TaSb3O7 (space group P1)
functional: r2SCAN+rVV10
largest acousto-optic figure of merit for longitudinal sound: 51.10 10⁻¹⁵ s³/kg
largest Brillouin figure n⁷p²/ρv: 1161.5 10⁻⁹ m² s/kg
change of the mean refractive index with pressure: 25.74 10⁻³ per GPa
largest stress-optic coefficient: 19.08 per TPa